Calculated properties

Compound & Symmetry & Theory & Result \\
\hline
monoclinic cesium calcium phosphate (CsCaPO$_4$) & #11 & DFT-r2SCAN & unit cell volume (Z = 2) 240.7 Å³; volume per atom 17.19 Å³ \\
rock-salt strontium telluride & - & DFT (LDA) & unit cell volume 279.3 Å³; number of formula units Z 4 \\
monoclinic AlSiS & #12 & r²SCAN+rVV10 & unit cell volume (12 atoms) 257.2 Å³; volume per atom 21.43 Å³ \\
tetragonal AlCrTe$_2$ & #122 & r²SCAN+rVV10 & unit cell volume (16 atoms) 477.4 Å³; volume per atom 29.84 Å³ \\
rhombohedral Hf$_2$VMo$_2$ & #166 & PET-OMAD-S (machine-learned potential) & unit cell volume (hexagonal axes) 252.4 Å³; number of atoms in the cell 15; volume per atom 16.83 Å³ \\
tetragonal PbZrS$_2$F$_2$ & #99 & PBE+D3(BJ) & unit cell volume (Z = 1) 101.3 Å³; volume per atom 16.88 Å³ \\
tetragonal Al$_2$AsBi & #115 & DFT-PBEsol & unit cell volume 108.4 Å³; number of formula units Z 1 \\
cubic ZrNbAl$_4$ & #216 & DFT-PBEsol & unit cell volume 394.2 Å³; number of atoms in the cell 24 \\